Computed values

r²SCAN predicts that YPdCu (C2/m) has a unit-cell volume (Z = 4) of 223.6 Å³ and a volume per atom of 18.63 Å³.
PBEsol gives PbCl$_2$ (P4$_2$/mnm) a volume of the unit cell of 195.7 Å³ and a number of atoms in the cell of 6.
HSE06 gives clinopyroxene MnGeO$_3$ (remark: not the ground state) a unit-cell volume of 480.3 Å³ and a number of formula units Z of 8.
r²SCAN predicts that CdZnSeTe (Pmm2) has a volume of the conventional unit cell of 113.8 Å³ and a number of formula units Z of 1.